Calculated properties

Formula  Space group  System  Functional  Result
YRh₂Si₂  I4/mmm, #139  -  r²SCAN  average volume per atom 16.2 Å^3/atom
LiSrN  P4₂/mmc, #131  (100) face, outermost layer a half-occupied layer of Li₂N, subsurface Sr₂N  r²SCAN  surface energy γ 0.82 J/m²
TiSO  P2₁2₁2, #18  -  rVV10  average volume per atom 14.4 Å^3/atom
cubic Ca₃SnO(100)/tetragonal Ca₄Sb₂O(001)  -  -  r²SCAN+rVV10  work of separation 0.897 J/m²; smallest cross-interface atomic separation 2.20 Å; interface dipole -0.399 eV